Computed values

Al2La3MgO9 (P-3m1) by DFT (r2SCAN) -> unscreened Drude plasma frequency ħω_p 1.62 eV, lowest bare plasma energy over all polarisations 1.26 eV, lowest-energy plasmon 1.24 eV, energy width of the transparent range above the plasmon 0.00 eV, percentage of solar radiation absorbed by an opaque slab 82 %, visible light transmittance of a 10 nm film 96 %
C6H4IN3 (P21/c) by hybrid DFT (HSE06) -> theoretical minimum direct energy gap 3.82 eV, theoretical band gap with SOC 3.66 eV, theoretical spin-orbit-corrected direct band-gap energy 3.80 eV